First-principles data

We ran DFT-r2SCAN on intermetallic La3Ru2Sn7 (Cmmm, no. 65) and found that its volume-normalized absorption cross section of a small nanosphere in water (400–700 nm) is 15 μm²/μm³ and its volume-normalized absorption cross section of a small nanosphere in water (700–1350 nm) is 6.3 μm²/μm³.
When Y3InN (yttrium indium nitride) (Pm-3m, no. 221) is calculated with DFT-r2SCAN, the K0 is 92 GPa.
When O6SbTaTi (P-1, no. 2) is calculated with r2SCAN+U, the E_form is -2.8 eV per atom.
When KZnSb (potassium zinc antimonide) (P-6m2, no. 187) is calculated with DFT-r2SCAN (remark: signs depend on the cell's orientation), the second-order NLO tensor element d22 is 163 pm/V.
When Sc3RhO6 (R-3) (at 600 K) is calculated with DFT-r2SCAN, the cubic anharmonic force as a percentage of the harmonic force at classical thermal displacements is 21, the percentage contribution of four-phonon processes to the scattering of heat-carrying phonons is 5 and the wave-like tunneling share of κL in percent is 12.
When Fe3Br8 (iron bromide) (C2/m, no. 12) is calculated with r2SCAN+U+rVV10 shifted to the HSE06 gap, the static refractive index n(0) is 2.05, the optical permittivity ε_opt is 4.19, the real refractive index (589 nm) is 2.21, the long-wavelength birefringence is 0.179, the birefringence Δn at 589 nm is 0.276 and the direct absorption onset at α = 1 μm⁻¹ is 2.83 eV.
When Li3IBr2 (Imm2) is calculated with r2SCAN+rVV10, the theoretical VBM–CBM gap is 4.8 eV.
When zinc selenate (I41/a, no. 88) (uniaxial strain ε = +1.5% along [100]) is calculated with HSE06+D3(BJ), the theoretical direct gap Eg,dir is 4.270 eV and the median ħω of optical transitions is 11.31 eV.
When CsRbCaH4 (I4mm) is calculated with DFT-r2SCAN, the mean atomic volume is 22 Å³/atom.
When Nd3Mn4Sn4 (Immm) is calculated with DFT-r2SCAN, the average Bader charge of Nd is 1.39 e, the average Bader charge of Mn is 0.24 e and the average Bader charge of Sn is -1.28 e.
We ran DFT-HSE06 on cubic Ag2O (Pn-3m) and found that its optical permittivity ε_opt is 5.44, its refractive index n is 2.33, its linear birefringence is 0.000, its sub-bandgap reflectance is 0.160 and its electronic polarizability is 7.67 Å³ per formula unit. When Ag2O (Pn-3m) is measured, the refractive index is 2.7.
When CrMnO8P2 (P1, no. 1) is calculated with r2SCAN+U, the valence-band separation Ev1 − Ev2 within the VBM spin channel is 0.06 eV.